Simulation summary

When the magnesium tin oxide MgSnO2 (Pmmn) is calculated with SevenNet-0 (machine-learned potential), the unit cell volume is 119.5 Å³ and the number of atoms in the cell is 8. When the lanthanum ruthenium gallium boride LaRu2Ga2B (P4/mmm) is calculated with r²SCAN+rVV10, the unit cell volume is 98.22 Å³ and the number of formula units Z is 1. When Fe3Al2Ge (P63/mmc) is calculated with DFT (r2SCAN), the unit cell volume is 156.7 Å³, the number of atoms in the cell is 12 and the volume per atom is 13.06 Å³. We ran r²SCAN+rVV10 on the K-Au compound KAu2 (P6/mmm) and found that its unit cell volume (Z = 1) is 80.22 Å³ and its volume per atom is 26.74 Å³. We ran DFT (r2SCAN) on Zr2ZnSi2 (C2/m) and found that its unit cell volume (Z = 4) is 337.4 Å³. When the strontium platinum oxide SrPtO3 (P6_322) is calculated with DFT (r2SCAN), the unit cell volume is 154.3 Å³ and the number of formula units Z is 2. We ran SevenNet-0 (machine-learned potential) on rhombohedral CsGeBr3 (R3m) and found that its unit cell volume (hexagonal axes) is 588.1 Å³, its number of formula units Z is 3 and its volume per atom is 39.21 Å³. We ran DFT (r2SCAN) on the barium indium telluride BaIn2Te4 (P4/nbm) and found that its unit cell volume is 542.0 Å³ and its number of formula units Z is 2. We ran DFT (r2SCAN) on SrNH (Pnma) and found that its unit cell volume (Z = 4) is 166.4 Å³. We ran r²SCAN+U on the strontium plutonium ruthenium oxide SrPuRuO6 (P-31c) and found that its unit cell volume (Z = 2) is 271.3 Å³. When Cu2InGaTe4 (I-4) is calculated with SevenNet-l3i5 (machine-learned potential), the unit cell volume (16 atoms) is 474.8 Å³ and the volume per atom is 29.67 Å³. We ran r²SCAN+U on the strontium nickel iridium oxide Sr3NiIrO6 (R-3c) and found that its unit cell volume (hexagonal axes) is 891.7 Å³, its number of formula units Z is 6 and its volume per atom is 13.51 Å³. We ran GFN1-xTB (tight binding) on Al6BAs7 (R3m) and found that its unit cell volume (hexagonal axes, 42 atoms) is 859.7 Å³. When Al2Ge2O5 (P-3m1) is calculated with r²SCAN+rVV10, the unit cell volume is 97.56 Å³ and the number of atoms in the cell is 9. We ran DFT (r2SCAN) on TlHfF5 (P21/c) and found that its unit cell volume (Z = 4) is 415.0 Å³ and its volume per atom is 14.82 Å³. When H3BO3 (P6/m) is calculated with DFT (PBE), the unit cell volume is 184.9 Å³, the number of formula units Z is 2 and the volume per atom is 13.21 Å³. When Zr3V2CN4 (P3m1) is calculated with PET-OMat-S (machine-learned potential), the unit cell volume is 110.1 Å³, the number of atoms in the cell is 10 and the volume per atom is 11.01 Å³. We ran rSCAN on rock-salt ZrN (Fm-3m) and found that its unit cell volume (8 atoms) is 96.17 Å³ and its volume per atom is 12.02 Å³. We ran DFT (PBEsol) on the lanthanum manganese cobalt germanide La2MnCoGe2 (P-4m2) (remark: doubtful) and found that its unit cell volume is 120.6 Å³ and its number of formula units Z is 1. When the Ca-Ag-Cd-Sn compound CaAg4Cd2Sn (R-3m) is calculated with DFT (PBE), the unit cell volume (hexagonal axes) is 522.4 Å³, the number of atoms in the cell is 24 and the volume per atom is 21.76 Å³. We ran MACE-MPA-0 (machine-learned potential) on the Ag-Ni-In compound AgNiIn2 (P-6m2) and found that its unit cell volume is 75.83 Å³ and its number of formula units Z is 1. We ran DFT (r2SCAN) on the Ca-Ga-Al compound CaGaAl2 (Pnma) and found that its unit cell volume is 348.3 Å³ and its number of atoms in the cell is 16. When YScMnNiIr (Pmn21) is calculated with DFT (r2SCAN), the unit cell volume is 182.1 Å³ and the number of formula units Z is 2. We ran r²SCAN+rVV10 on C22H26F4I2N4O2 (P-1) and found that its unit cell volume (Z = 1) is 583.8 Å³. We ran hybrid DFT (HSE06) on Sr4MnRe3Si4 (I-42m) (remark: not the ground state) and found that its unit cell volume (24 atoms) is 586.5 Å³ and its volume per atom is 24.44 Å³. When the Ni-Co-Cu-Al compound Ni2Co5CuAl8 (Amm2) is calculated with DFT (r2SCAN), the unit cell volume (Z = 2) is 374.6 Å³. We ran DFT (r2SCAN) on the hafnium titanium oxide Hf3TiO8 (P-4m2) and found that its unit cell volume (12 atoms) is 128.0 Å³ and its volume per atom is 10.67 Å³. When iridium diphosphide (IrP2) (P2_1/c) is calculated with DFT (PBEsol), the unit cell volume (12 atoms) is 180.9 Å³ and the volume per atom is 15.07 Å³. We ran DFT (r2SCAN) on TaNbB2 (Amm2) and found that its unit cell volume (8 atoms) is 90.56 Å³. When BaCu2O2 (I41/amd) is calculated with r²SCAN+rVV10, the unit cell volume (20 atoms) is 323.8 Å³. We ran DFT (PBEsol) on the Ca-Ga-Al compound Ca4Ga2Al (R-3m) and found that its unit cell volume (hexagonal axes, Z = 3) is 568.0 Å³. We ran rev-vdW-DF2 on PbNS3 (R-3) and found that its unit cell volume (hexagonal axes) is 613.8 Å³, its number of formula units Z is 6 and its volume per atom is 20.46 Å³.